Simulation summary

| formula | symmetry | case | method | remark | directionally averaged tensile surface stress [N/m] |
|---|---|---|---|---|---|
| alpha-MoB2 | P6/mmm | (0001) surface, ending in half a plane of Mo over 2 B | DFT (r2SCAN) | - | -4.1 |
| Ti3CN2 | Immm | (001) surface, ending in TiN over TiC | DFT (r2SCAN) | - | 1.3 |
| Hf-Mn compound HfMn₂ | No. 194 | (101̄0) facet, top layer Mn, then 2 Hf | DFT (r2SCAN) | - | -0.1 |
| PrSiP3 | Pna21 | (100) surface, ending in 2 P over Si | DFT (r2SCAN) | 4f levels left out | 0.9 |